{"compound": "Li2BiPF12", "space_group": "P-1, No. 2", "method": "GGA-PBEsol", "unit cell volume [Å³]": 194.2, "number of atoms in the cell": 16}
{"compound": "CSi3", "space_group": "P-4m2, No. 115", "method": "GFN1-xTB (tight binding)", "unit cell volume (Z = 1) [Å³]": 64.14}
{"compound": "ThZnSbN", "space_group": "P4/nmm, No. 129", "method": "r²SCAN+rVV10", "unit cell volume [Å³]": 166.6, "number of formula units Z": 2}
{"compound": "CsLaSe2O8", "space_group": "P-3m1", "method": "MACE-MPA-0 (machine-learned potential)", "unit cell volume [Å³]": 271.6, "number of atoms in the cell": 12}
{"compound": "In4C3", "space_group": "R-3m, No. 166", "method": "BLYP", "unit cell volume (hexagonal axes, Z = 3) [Å³]": 390.8}
{"compound": "Cu3Ti", "space_group": "Fm-3m, No. 225", "method": "HSE06 hybrid DFT", "unit cell volume (Z = 4) [Å³]": 206.5, "volume per atom [Å³]": 12.91}
{"compound": "ScInAl2O6", "space_group": "Cm", "method": "WC", "unit cell volume [Å³]": 214.3, "number of formula units Z": 2}
{"compound": "Cd5ZnO6", "space_group": "C2/m", "method": "r2SCAN meta-GGA", "unit cell volume [Å³]": 299.5, "number of formula units Z": 2, "volume per atom [Å³]": 12.48}
{"compound": "Ge3Sb2Se3Te3", "space_group": "C2/m, No. 12", "method": "GGA-PBE", "unit cell volume [Å³]": 620.0, "number of atoms in the cell": 22, "volume per atom [Å³]": 28.18}
{"compound": "YInN2", "space_group": "R-3m, No. 166", "method": "DFT-LDA", "unit cell volume (hexagonal axes, 12 atoms) [Å³]": 156.3}
{"compound": "HfZr2PdCu2Al3", "space_group": "Amm2, No. 38", "method": "r2SCAN meta-GGA", "unit cell volume (Z = 2) [Å³]": 301.7}
{"compound": "CuIn2Bi", "space_group": "R3m, No. 160", "method": "r2SCAN meta-GGA", "unit cell volume (hexagonal axes) [Å³]": 296.5, "number of atoms in the cell": 12}
{"compound": "CsPa3O2N4", "space_group": "P4/mmm, No. 123", "method": "r²SCAN+rVV10", "unit cell volume (10 atoms) [Å³]": 191.1}
{"compound": "simple cubic Bi", "space_group": "Pm-3m", "method": "rev-vdW-DF2", "unit cell volume [Å³]": 35.91, "number of atoms in the cell": 1}
{"compound": "Ba3AsBi", "space_group": "P63/mmc", "method": "PET-OMat-S (machine-learned potential)", "remark": "doubtful: it relaxed to a cell whose proportions differ from the given one's by over 8%", "unit cell volume [Å³]": 429.1, "number of atoms in the cell": 10}
{"compound": "Hf2TiS6", "space_group": "C2/m, No. 12", "method": "PBE+D3(BJ)", "unit cell volume [Å³]": 367.0, "number of formula units Z": 2}
{"compound": "Ba2TaO4", "space_group": "I4/mmm, No. 139", "method": "r²SCAN+rVV10", "unit cell volume (Z = 2) [Å³]": 222.0, "volume per atom [Å³]": 15.86}
{"compound": "HgScBr3", "space_group": "P-3", "method": "r²SCAN+rVV10", "unit cell volume [Å³]": 604.6, "number of atoms in the cell": 20}
{"compound": "FeB-type YNi", "space_group": "Pnma", "method": "GGA-PBEsol", "unit cell volume (Z = 4) [Å³]": 155.1}
{"compound": "TlCuSe", "space_group": "P6_3/mmc, No. 194", "method": "r²SCANh", "unit cell volume [Å³]": 143.1, "number of atoms in the cell": 6, "volume per atom [Å³]": 23.84}
{"compound": "Pd3Ni3AgAu2In6", "space_group": "R3", "method": "GGA-PBEsol", "unit cell volume (hexagonal axes) [Å³]": 795.0, "number of atoms in the cell": 45}
{"compound": "TiW3Si8", "space_group": "Immm, No. 71", "method": "GGA-PBE", "unit cell volume (24 atoms) [Å³]": 330.5}
{"compound": "K3VBr6", "space_group": "R-3c, No. 167", "method": "r²SCAN+U+rVV10", "unit cell volume (hexagonal axes, Z = 6) [Å³]": 1915}
{"compound": "Li6PuO6", "space_group": "R-3m, No. 166", "method": "r²SCAN+U", "unit cell volume (hexagonal axes) [Å³]": 439.9, "number of formula units Z": 3}